Calculated properties

According to r2SCAN, K2Li2GeSe4 in C222 has a conventional cell volume (18 atoms) of 463.5 Å³ and a volume per atom of 25.75 Å³.
According to r²SCAN+rVV10, PuB6O12 in R-3 has a unit cell volume (hexagonal axes, 57 atoms) of 727.3 Å³.
According to MACE-MPA-0 (machine-learned potential), WTaGeSi3 in P4mm, tetragonal has a cell volume V of 85.90 Å³ and a number of atoms in the cell of 6.
According to PBE, Sr2ZrNbO6 in I4/m has a volume of the conventional unit cell (20 atoms) of 275.7 Å³.
According to PET-OMAD-S+D3(BJ) (machine-learned potential), Bi2STeCl2 in Cm, monoclinic has a cell volume (12 atoms) of 336.5 Å³.
At the r2SCAN level, SrW4C4 in I4/m shows a volume of the conventional unit cell (18 atoms) of 236.5 Å³.
According to PET-OMat-S (machine-learned potential), V3MnGa2C2 in P3m1, trigonal has a unit cell volume of 94.31 Å³, a number of formula units Z of 1 and a volume per atom of 11.79 Å³.
At the r²SCAN+U level, ZnNi3O5 in Pbcm, orthorhombic shows a unit cell volume of 332.3 Å³ and a number of formula units Z of 4.
At the HSE06+D3(BJ) level, Bi3AsO4F4 in P1, triclinic shows a unit cell volume of 201.8 Å³ and a number of atoms in the cell of 12.
At the rVV10 level, Hf3Pt2SSe9 in P3m1, trigonal shows a cell volume V (15 atoms) of 363.8 Å³.
According to r2SCAN, TiCoIrBe in F-43m has a cell volume V of 191.4 Å³, a number of atoms in the cell of 16 and a volume per atom of 11.96 Å³.
According to PBEsol, chalcopyrite MgSiAs2 in I-42d has a conventional cell volume of 374.1 Å³ and a number of atoms in the cell of 16.
At the PBEsol level, GaAl2PAs2 in Immm, orthorhombic shows a unit-cell volume (Z = 2) of 210.8 Å³ and a volume per atom of 17.57 Å³.
According to PBEsol, ZnCdV2O7 in C2 has a volume of the unit cell (22 atoms) of 284.9 Å³.
At the PBEsol level, Rb2MoWCl12 in R-3m shows a unit cell volume (hexagonal axes, 48 atoms) of 1315 Å³.
At the rev-vdW-DF2 level, In3GaP4 in Pmm2 shows a volume of the conventional unit cell of 199.0 Å³ and a number of atoms in the cell of 8.
At the CHGNet 0.3.0 (machine-learned potential) level, ordered Ba0.25Sr0.75SiN2 in Cm, monoclinic shows a unit cell volume (32 atoms) of 458.6 Å³.
According to r2SCAN, Ni3AgCu2Sn2 in Pm, monoclinic has a unit cell volume (Z = 1) of 111.6 Å³ and a volume per atom of 13.95 Å³.
According to MACE-MPA-0 (machine-learned potential), Al2Ga3P3Se3 in Pm has a cell volume (Z = 1) of 253.2 Å³.
At the r2SCAN level, Ba2CdO3 in Cmc2_1, orthorhombic shows a volume of the conventional unit cell (Z = 4) of 480.5 Å³.
At the PBEsol level, Sr2MgCu in P4mm, tetragonal shows a unit cell volume of 121.1 Å³ and a number of formula units Z of 1.
According to PBEsol, GeSnO4 in P21/c has a unit cell volume (12 atoms) of 128.9 Å³ and a volume per atom of 10.74 Å³.
At the PBE+U level, GdHfMn4 in P6_3/mmc, hexagonal shows a conventional cell volume (Z = 4) of 375.8 Å³.
At the MS-PBEl level, Lu2AsBi in R-3m, rhombohedral shows a cell volume (hexagonal axes) of 307.9 Å³ and a number of atoms in the cell of 12.